r2SCAN+U gives Ni₂In₂O₇ [Fd3̄m] (temperature: 300) a maximum directional κL at 300 K from the r2SCAN+U phonon Boltzmann transport equation of 7.56 W/m·K, an average lattice thermal conductivity of the isotopically pure crystal at 300 K (BTE, r2SCAN+U) of 7.58 W/m·K, a r2SCAN+U BTE 4ph share of heat-carrying phonon scattering at T = 300 K of 12.3 %, a mean free path at which the normalized cumulative κph reaches 0.5 at 300 K in r²SCAN+U BTE calculations of 57.2 nm, a lattice thermal conductivity along the a axis at 300 K from the Boltzmann transport equation with r2SCAN+U of 7.56 W/m·K and a r2SCAN+U phonon thermal conductivity in the b direction at 300 K from the Boltzmann transport equation of 7.56 W/m·K.
r2SCAN+U gives NiMn(BO₃)₂ [R3̄] (temperature: 300) (remark: without scattering by spins) a maximum directional κL at 300 K from the r2SCAN+U phonon Boltzmann transport equation of 26.50 W/m·K, an average lattice thermal conductivity of the isotopically pure crystal at 300 K (BTE, r2SCAN+U) of 24.48 W/m·K, a lattice thermal conductivity along the a axis at 300 K from the Boltzmann transport equation with r2SCAN+U of 26.50 W/m·K, a r2SCAN+U phonon thermal conductivity in the b direction at 300 K from the Boltzmann transport equation of 26.50 W/m·K and a lattice thermal conductivity along the c axis at 300 K (BTE, r2SCAN+U) of 18.76 W/m·K.